r²SCAN shifted to the HSE06 gap run on lithium barium uranium nitride Li2Ba2UN4 (C2/m) finished: calculated onset above band gap = 0.03 eV, onset of direct absorption at 10 per μm = 2.60 eV, direct absorption at 589 nm = 2.3 per μm, efficiency of an ideal solar cell 0.5 μm thick by direct absorption = 22.2 %
TPSS run on calcium scandium oxide CaSc2O4 (Fd-3m) finished: hole mass (harmonic mean over directions) = 1.554 m_e